Computed values

Within r2SCAN meta-GGA, YNi3Ga2 (Cmmm) is found to have a volume-normalized absorption cross section of a small nanosphere in water (400–700 nm) of 24 μm²/μm³ and a volume-normalized absorption cross section of a small nanosphere in water (700–1350 nm) of 5.8 μm²/μm³.
CN (Pnnm) (ε_[010] = -0.5%, uniaxial) was studied in r2SCAN meta-GGA, where its lowest optical-branch frequency at the BZ center (negative for an imaginary mode) equals 295.1 cm⁻¹.
Within HSE06 hybrid DFT, melilite-type Ca2MgSi2O7 is found to have an ε_inf of 2.66, an index of refraction of 1.63, a linear birefringence of 0.008, a normal-incidence reflectance below the band gap of 0.057 and an electronic polarizability αe of 13.0 Å³ per formula unit. As measured, Ca2MgSi2O7 (P-421m) has a refractive index of 1.65 (akermanite, at 589 nm, single value) and a size of the birefringence of 0.007 (akermanite, at 589 nm).
Within r2SCAN meta-GGA, ZnScRhO4 (Imma) (at 600 K) is found to have a third-order force as a percentage of the second-order force for classical thermal displacements of 24, a four-phonon scattering as a percentage of all scattering of heat-carrying phonons of 12 and a wave-like tunneling share of κL in percent of 5.